Within DFT-r2SCAN, Sr2Pt4NiSi3 in P-4m2 is found to have a lattice constant a of 4.292 Å and a c of 9.853 Å. Cd2Sn2SiO8 in C2/m, monoclinic (at 2.5 GPa) was studied in DFT-r2SCAN, where its lattice constant a equals 12.62 Å, its unit cell dimension b equals 3.100 Å, its c equals 10.02 Å, its calculated density equals 6.279 g cm⁻³, its average nearest-neighbor distance equals 1.942 Å and its shortest bond length from Sn to its first coordination sphere equals 1.963 Å. ZrI3 in P63/mcm was studied in r2SCAN+D3(BJ), where its lattice constant a equals 7.351 Å and its c equals 6.538 Å. Measurements on it find a = 7.25 Å (β-TiCl3 type, X-ray diffraction). Within DFT-PBEsol, Mn3Pt in Pm-3m, cubic (spins up-up-down) is found to have a lattice constant a of 3.653 Å, a calculated density of 12.26 g cm⁻³ and an average nearest-neighbor distance of 2.576 Å.